Simulation summary

Formula; Theory; Valence band discontinuity ΔE_v (positive if higher in the film) [eV]; Conduction band discontinuity ΔE_c (positive if higher in the film) [eV]
P-3m1 La2O3(0001) on P4mm BaTiO3(100); r2SCAN+rVV10 with HSE06 band edges; 0.18; 2.17
cubic SrZrO3(110) on an As2S3(010) substrate; r2SCAN+rVV10 with HSE06 band edges; -1.75; 0.396
P21/c HfO2(10-1) on P21 Te2O5(001); r2SCAN+rVV10 with HSE06 band edges; 0.03; 2.36
ilmenite-type CaSnO3(01-12) on a hexagonal MoTe2(0001) substrate, coincidence cell 2; r2SCAN+rVV10 with HSE06 band edges; -2.06; 1.54